{"compound": "Mo3VS8", "space_group": "Cmcm", "method": "PBEsol", "remark": "doubtful: it includes the strain energy of another functional's geometry", "energy relative to the Pmm2 ordering [meV/atom]": 2.311}